Compound & Symmetry & Case & Theory & Result \\
\hline
Cu$_2$HgSiS$_4$ & I$\bar{4}$2m, No. 121 & (001) surface & r2SCAN+rVV10 & surface energy 0.53 J/m2 \\
Sr$_2$GeO$_4$ & Fddd, No. 70 & Ge vacancy defect (VGe) & hybrid DFT (HSE06) & transition level below conduction band (+3/+2) 4.94 eV; transition level below conduction band (+2/+1) 3.96 eV; transition level above valence band (+1/0) 2.21 eV; transition level below conduction band (+1/0) 3.02 eV \\